DFT results

formula; space group; case; method; result
Ac₂H₄S₂Sr; I4/mmm; -; r2SCAN; "F_vib(50 K) 81 meV atom⁻¹; F_vib(100 K) 78 meV atom⁻¹; F_vib(200 K) 65 meV atom⁻¹; F_vib(298 K) 46 meV atom⁻¹; F_vib(600 K) -47 meV atom⁻¹; F_vib(1000 K) -222 meV atom⁻¹"
Li2MgSi; P-43m; -; HSE06 + spin-orbit coupling; "intrinsic electron or hole concentration at 300 K 3.4e+15 cm^-3; intrinsic electron or hole concentration at 600 K 1.1e+18 cm^-3; intrinsic electron or hole concentration at 900 K 9.5e+18 cm^-3"
NiP₂V₃; Pm; -; r2SCAN; "partial DOS of V 3d states at EF per eV and V atom 1.02; partial DOS of Ni 3d states at EF per eV and Ni atom 0.44; partial DOS of P 3p states at EF per eV and P atom 0.083"
Ag₂F₈HgTl; F222; -; r2SCAN shifted to the HSE06 gap; "na(589 nm) 1.57; nb(589 nm) 1.52; index of refraction for c-polarized light (589 nm) 1.11"
GePtSe; Pca2₁; Sb incorporated on the Se sublattice (SbSe), growth conditions giving the lowest defect formation energy; r2SCAN with HSE06 band edges; "formation energy in the 0 charge state with the Fermi level at the valence band maximum 1.18 eV; formation energy in the -1 charge state with the Fermi level at the valence band maximum 1.30 eV"
hexagonal GeSb₂Te₄(10-110); -; Te-terminated, with Sb beneath, from the bulk band edges; r2SCAN+rVV10; surface ionization potential (IP) 4.44 eV
AlGa₂Rh₄Y(10-11); R-3m; terminated by half a layer of Y, with Rh beneath; r2SCAN; E_vac − EF 3.18 eV
OScY₃; Pm-3m; -; r2SCAN; ΔEf -1.19 eV per atom